Within DFT (PBEsol), Ag-site Mn (Mn_Ag) in NaAg3TiTe4 (P-43m, no. 215) (1 in every 12 substituted) is found to have a net spin moment of the cell of 4 μB and a largest spin moment on one atom of 3.768 μB.

Within r2SCAN+D3(BJ)-ATM, Ge-site Bi (Bi_Ge) in thortveitite-type indium germanate (1 in every 6 substituted) is found to have a net spin moment of the cell of 1 μB and a largest spin moment on one atom of 0.255 μB.